According to r²SCAN+rVV10, RhPS in Pca21 has a magnetic moment per formula unit of 0.00 μB. According to DFT-r2SCAN, Er6MnTe2 in P-62m (remark: 4f moments left out) has a magnetic moment per formula unit of 0.95 μB. According to DFT-PBE, Pu3Hf6C5 in R-3m has a magnetic moment per formula unit of 0.00 μB. At the r²SCAN+D4 level, SCl5F in P-43m shows a magnetic moment per formula unit of 0.00 μB. According to r²SCAN+U, SrCu3Sn4O12 in Im-3 has a magnetic moment per formula unit of 3.0 μB. At the DFT (LDA) level, FeCo2Ni in P4/mmm shows a magnetic moment per formula unit of 5.86 μB. According to PBEsol+U, EuCa3Zn2 in P4mm (remark: another spin order may be lower) has a magnetic moment per formula unit of 7.25 μB. At the r²SCAN+U+rVV10 level, Tl3Cu2Br2Cl5 in I4/mmm shows a magnetic moment per formula unit of 0.00 μB.